Computed values

Formula & Space group & Method & Result \\
\hline
AgInSeS & I2$_{1}$2$_{1}$2$_{1}$, #24 & DFT-LDA & unit-cell volume (16 atoms) 398.2 Å³ \\
Cu10SnGe & C2/m & r2SCAN meta-GGA & cell volume 302.7 Å³; number of formula units Z 2 \\
Sn$_{2}$C$_{3}$Si$_{3}$ & Cm, #8 & r2SCAN meta-GGA & unit-cell volume (16 atoms) 245.3 Å³ \\
ZnHg$_{4}$Se$_{4}$Te & I-4m2, #119 & MACE-MPA-0 (machine-learned potential) & unit-cell volume (20 atoms) 610.9 Å³ \\
Ag6SiGeTe8 & Pm & PET-OMAD-S (machine-learned potential) & cell volume V 477.6 Å³; number of formula units Z 1; volume per atom 29.85 Å³ \\
Hf$_{2}$Ti$_{2}$VN$_{5}$ & I4mm, #107 & GGA-PBEsol & unit cell volume (Z = 2) 202.2 Å³; volume per atom 10.11 Å³ \\
La$_{4}$Se$_{5}$S & Pm, #6 & PET-MAD-S 1.6 (machine-learned potential) & conventional cell volume 300.2 Å³; number of formula units Z 1 \\
Cd$_{2}$TeS & P-4m2, #115 & HSE06 hybrid DFT & unit cell volume (4 atoms) 120.4 Å³; volume per atom 30.09 Å³ \\
Ag$_{3}$O & P-31m, #162 & HSE06 hybrid DFT & volume of the unit cell (8 atoms) 124.4 Å³ \\
YZr$_{2}$Pt$_{2}$Rh & I4mm, #107 & HSE06 hybrid DFT & unit cell volume (Z = 4) 465.3 Å³ \\
BaSrHf2O6 & Amm2 & MACE-MPA-0 (machine-learned potential) & cell volume V (20 atoms) 289.8 Å³ \\
Nb$_{4}$FeSi & P4/mcc, #124 & GGA-PBEsol & volume of the conventional unit cell (Z = 2) 189.3 Å³; volume per atom 15.78 Å³ \\
Mo$_{2}$W$_{2}$Se$_{7}$S & Cm, #8 & vdW-DF2 & cell volume 552.6 Å³; number of atoms in the cell 24; volume per atom 23.02 Å³ \\
Sr$_{2}$LaTaO$_{6}$ & P-1, #2 & r2SCAN meta-GGA & conventional cell volume 299.2 Å³; number of atoms in the cell 20; volume per atom 14.96 Å³ \\
Sn$_{3}$O$_{4}$ & P2$_{1}$/c, #14 & r2SCAN meta-GGA & unit cell volume 235.1 Å³; number of atoms in the cell 14 \\
Mg2Ag12Ga7 & P-3 & r2SCAN meta-GGA & unit cell volume (21 atoms) 360.1 Å³ \\